ZrPtSSe3 [P3m1], +0.75% biaxial strain in the (0001) plane; rVV10; density of states within about 0.2 eV of the Fermi level: 0.131 states/eV per atom; energy relative to the unstrained cell: 1.187 meV/atom; mean in-plane stress, positive in tension: 1.069 GPa
Pd6NiAg [P4/mmm], -0.5% uniaxial strain along [001]; vdW-DF2; density of states within about 0.2 eV of the Fermi level: 1.442 states/eV per atom; spin polarisation near the Fermi level: -38.67 %; largest spin moment on one atom: 0.733 μB
ZnYSn2 [I4/mmm]; MS-PBEl; density of states within about 0.2 eV of the Fermi level: 0.381 states/eV per atom; mean Fermi velocity: 8.591 10⁵ m/s
Nb5Ta2 [#12]; mBEEF; density of states within about 0.2 eV of the Fermi level: 1.384 states/eV per atom
ZrTiPd [P4/nmm], (001) surface, 10.5 Å film; LDA; density of states within about 0.2 eV of the Fermi level: 1.910 states/eV per atom
VFeIrPt [Pmmm]; PBEsol+SOC (remark: doubtful); density of states within about 0.2 eV of the Fermi level: 0.733 states/eV per atom; largest spin moment on one atom: 2.268 μB; largest orbital moment on one atom, in size: 0.061 μB
FeCr2Se4 [C2/m], (110) surface, 6.8 Å film; r2SCAN; density of states within about 0.2 eV of the Fermi level: 0.437 states/eV per atom; spin polarisation near the Fermi level: 22.29 %; largest spin moment on one atom: 3.330 μB
Pd3PtMg2 [#65]; r2SCAN; density of states within about 0.2 eV of the Fermi level: 0.419 states/eV per atom
NbTa2 [#129]; GAM; density of states within about 0.2 eV of the Fermi level: 1.418 states/eV per atom; shear modulus (Hill average): 74.82 GPa; Young's modulus (Hill average): 198.3 GPa; elastic constant C11: 259.3 GPa; elastic constant C12: 154.4 GPa; elastic constant C13: 154.4 GPa
Nb3Ru2Mo [Amm2]; HSE06; density of states within about 0.2 eV of the Fermi level: 0.552 states/eV per atom
ZrMo5 [Cmmm]; OFR2; density of states within about 0.2 eV of the Fermi level: 0.494 states/eV per atom
AgCuZrMg [#216]; LDA (VWN); density of states within about 0.2 eV of the Fermi level: 0.500 states/eV per atom; mean Fermi velocity: 4.575 10⁵ m/s
SnPbNa2O4 [#187]; r2SCAN; density of states within about 0.2 eV of the Fermi level: 0.088 states/eV per atom
ordered Zr0.5Ti0.5Mn2 [#216]; PBEsol; density of states within about 0.2 eV of the Fermi level: 1.141 states/eV per atom; spin polarisation near the Fermi level: 27.23 %; shear modulus (Hill average): 55.12 GPa; Young's modulus (Hill average): 152.1 GPa; elastic constant C11: 275.3 GPa; elastic constant C12: 178.1 GPa
Pt5Pd3 [P4/mmm], (110) surface, 9.8 Å film; r2SCAN; density of states within about 0.2 eV of the Fermi level: 1.665 states/eV per atom
NiIr2 [#139], (001) face, 5.4 Å film; r2SCAN; density of states within about 0.2 eV of the Fermi level: 1.406 states/eV per atom
BiIrPb2O6 [#148]; PBEsol; density of states within about 0.2 eV of the Fermi level: 0.512 states/eV per atom; shear modulus (Hill average): 42.93 GPa; Young's modulus (Hill average): 114.8 GPa; Poisson's ratio (Hill average): 0.337; longitudinal speed of sound in a polycrystal: 4.066 km/s; transverse speed of sound in a polycrystal: 2.015 km/s
Nb2CuSb3 [#115], -1.5% uniaxial strain along [001]; TM; density of states within about 0.2 eV of the Fermi level: 0.553 states/eV per atom; energy relative to the unstrained cell: 2.650 meV/atom; uniaxial stress, positive in tension: -3.036 GPa
SnRh2Y3 [#123], (101) face, 9.7 Å film; HSE06; density of states within about 0.2 eV of the Fermi level: 0.388 states/eV per atom
Sc4Sb3Se [#25]; r2SCAN; density of states within about 0.2 eV of the Fermi level: 0.399 states/eV per atom
Ni3IrCa2P4 [#115]; BLYP; density of states within about 0.2 eV of the Fermi level: 0.585 states/eV per atom
ordered Ti0.5Hf0.5Si [#26]; HSE06; density of states within about 0.2 eV of the Fermi level: 0.192 states/eV per atom
TiZr2S2Se4 [#156]; LDA; density of states within about 0.2 eV of the Fermi level: 0.176 states/eV per atom
TaNb3Mo3Al [R3], -1.5% biaxial strain in the (11-20) plane; r2SCAN; density of states within about 0.2 eV of the Fermi level: 0.574 states/eV per atom; energy relative to the unstrained cell: 8.654 meV/atom; mean in-plane stress, positive in tension: -5.293 GPa
IrTiGeSi [#65]; HSE06 (remark: doubtful: it relaxed to a cell whose proportions differ from the given one's by over 8%); density of states within about 0.2 eV of the Fermi level: 0.421 states/eV per atom
PdRhAs [#129]; HSE06; density of states within about 0.2 eV of the Fermi level: 0.118 states/eV per atom; shear modulus (Hill average): 54.87 GPa; Young's modulus (Hill average): 148.8 GPa; elastic constant C11: 231.3 GPa; elastic constant C12: 130.8 GPa; elastic constant C13: 127.0 GPa
PbGa8 [#139], on the lattice of Al8Pb; HSE06; density of states within about 0.2 eV of the Fermi level: 0.348 states/eV per atom
HfPd3Se5 [#146]; optB88-vdW; density of states within about 0.2 eV of the Fermi level: 0.265 states/eV per atom
BiSr3O [#221]; LDA; density of states within about 0.2 eV of the Fermi level: 0.557 states/eV per atom
LaMg5 [F-43m]; optB86b-vdW; density of states within about 0.2 eV of the Fermi level: 0.579 states/eV per atom
Ba2Pt6GaAs [R-3m], (11-20) surface, 6.7 Å film; HSE06 (remark: doubtful: the average over energy may be far from the value at the Fermi level itself, and can even change the other way); density of states within about 0.2 eV of the Fermi level: 0.385 states/eV per atom
RuCr3Ta2 [#166]; LDA; density of states within about 0.2 eV of the Fermi level: 1.473 states/eV per atom